{"compound": "ZnMg₃S₄", "space_group": "P-43m", "method": "DD-RSH-CAM", "theoretical DD-RSH-CAM band gap [eV]": 5.10}